Calculated properties

[vdW-DF-C09] Tl₂SCl₆ (Fm-3m, No. 225): cell volume (36 atoms) = 852.1 Å³, volume per atom = 23.67 Å³
[r²SCAN] CaPbSn₂O₆ (P4/mmm, No. 123): unit cell volume (10 atoms) = 133.0 Å³
[r2SCAN+U] Mn₂TiO₅ (Cmc2₁, No. 36): cell volume (32 atoms) = 368.3 Å³
[r2SCAN+rVV10] Na₃Ce₂PaSe₆ (C2/m, No. 12): unit cell volume (Z = 2) = 647.3 Å³